Simulation summary

* AgCuNNi2 [P4/mmm]: r²SCAN density of states at the Fermi level 0.48 per eV per atom
* Fr2NaNiF6 [I4/mmm]: r2SCAN+U Ni atomic magnetic moment μ(Ni) 0.93 μ_B
* alpha-silicon nitride, manganese replacing silicon (site 1 of 2), 1 in 24: r²SCAN total spin magnetic moment of the cell 3 μ_B, highest spin magnetic moment among all atomic sites 2.522 μ_B
* Cu2Pd3Zr2 [C2/m]: r²SCAN interband contribution to ε2 at 0.5 eV 39, interband contribution to ε2 at 0.75 eV 37, interband contribution to ε2 at 1 eV 30, interband contribution to ε2 at 1.25 eV 26, interband contribution to ε2 at 1.5 eV 23, interband contribution to ε2 at 2 eV 19